DFT results

Task: estimate the r2SCAN+rVV10 result for SbBrCl2 (space group P21/m).
Answer: net magnetic moment 0.00 μB per formula unit

Task: estimate the r²SCAN result for VW2MoB6 (space group Amm2).
Answer: magnetic moment 0.00 μB per formula unit

Q: What does r2SCAN+rVV10 give for AlSbTe (space group Pnma)?
A: The net moment is 0.00 μB per formula unit.

Q: What does LDA give for Fe2CoSi (space group I-4m2) (remark: another spin order may be lower)?
A: The magnetic moment is 4.83 μB/formula unit.